NbS2Br2 (P-1), electrons; r2SCAN + SOC; Seebeck coefficient at 300 K (doping 1e+18 per cm³): -608 μV/K; Seebeck coefficient at 300 K (doping 1e+19 per cm³): -410 μV/K; Seebeck coefficient at 300 K (doping 1e+20 per cm³): -215 μV/K; Seebeck coefficient at 300 K (doping 1e+21 per cm³): -53 μV/K